{"compound": "Zn4Se3S", "space_group": "Pm-3m, No. 221", "method": "r²SCAN", "unit cell volume [Å³]": 145.3, "number of formula units Z": 1}
{"compound": "In2Ga2P3Bi", "space_group": "Cm", "method": "PBEsol", "unit cell volume (16 atoms) [Å³]": 403.7}
{"compound": "HfRuN", "space_group": "P3m1", "method": "PW91", "unit cell volume (Z = 1) [Å³]": 40.75}
{"compound": "Sr2TiPtO6", "space_group": "I4/m, No. 87", "method": "PBEsol", "unit cell volume [Å³]": 238.6, "number of formula units Z": 2}
{"compound": "La2Rh3Ge", "space_group": "R-3m, No. 166", "method": "vdW-DF2", "unit cell volume (hexagonal axes, 18 atoms) [Å³]": 382.9}
{"compound": "Sc6TeSe12", "space_group": "R-3, No. 148", "method": "SevenNet-0 (machine-learned potential)", "unit cell volume (hexagonal axes, 57 atoms) [Å³]": 1417}
{"compound": "Sc2Ge2Se5", "space_group": "P-3m1, No. 164", "method": "LDA", "unit cell volume (Z = 1) [Å³]": 199.5}
{"compound": "beta-AuSe", "space_group": "C2/m, No. 12", "method": "PET-OMAD-S (machine-learned potential)", "unit cell volume [Å³]": 178.3, "number of formula units Z": 4, "volume per atom [Å³]": 22.29}
{"compound": "CdGeAs4P2", "space_group": "P-6m2", "method": "PET-OMAD-S (machine-learned potential)", "unit cell volume (8 atoms) [Å³]": 150.9}
{"compound": "In3Ga5As8", "space_group": "Pm, No. 6", "method": "PET-OMat-S (machine-learned potential)", "unit cell volume [Å³]": 414.3, "number of formula units Z": 1}
{"compound": "Bi2BrF5", "space_group": "Immm, No. 71", "method": "r²SCAN", "unit cell volume [Å³]": 264.2, "number of formula units Z": 2, "volume per atom [Å³]": 16.51}
{"compound": "double perovskite Sr2ScTaO6", "space_group": "P21/c, No. 14", "method": "r²SCAN", "unit cell volume [Å³]": 261.8, "number of formula units Z": 2, "volume per atom [Å³]": 13.09}